With r2SCAN+rVV10, we obtain for BiGaCl4 in C2/c a conduction-band density-of-states effective mass of 1.0 m_0, a N$_{c}$ at 300 K of 2.6e+19 cm⁻³, an E$_{CB2}$ − E$_{CB1}$ of 0.01 eV, a hole eff. mass of 4.1 m_0, a valence band DOS mass of 3.4 m_0 and a valence band effective density of states N$_{v}$ at 300 K of 1.5e+20 cm⁻³.